BeAl2SiN4 (space group Pc) | r²SCAN+rVV10 with independent particles and HSE06's gap, at 589 nm | refractive-index anisotropy Δn at 589 nm (when below the direct energy gap): 0.034 | refractive index n at 589 nm (below the direct band gap): 2.03